First-principles data

yttrium tin silicide (YSnSi) (#63)
functional: r²SCAN
cell volume V: 279.5 Å³
number of atoms in the cell: 12
volume per atom: 23.29 Å³

FeSi4P4 (#1)
functional: r²SCAN+rVV10
cell volume V: 142.3 Å³
number of atoms in the cell: 9

Hf3CdHg2Ga6 intermetallic (#12)
functional: r²SCAN
cell volume V: 432.7 Å³
number of atoms in the cell: 24

Ga3PSb2 (#44)
functional: PET-OMat-S (machine-learned potential)
cell volume V (12 atoms): 319.8 Å³

Au2CuAl intermetallic (#123)
functional: r²SCAN
cell volume V: 60.75 Å³
number of atoms in the cell: 4

CsCdP7 (R3)
functional: r²SCANh
cell volume V (hexagonal axes): 840.8 Å³
number of atoms in the cell: 27

tungsten ruthenium phosphide (W3RuP4) (#6)
functional: r²SCAN
cell volume V: 114.6 Å³
number of formula units Z: 1
volume per atom: 14.33 Å³

C10H10Br2CdN6O2 (P-1)
functional: rVV10
cell volume V (Z = 1): 351.3 Å³
volume per atom: 11.33 Å³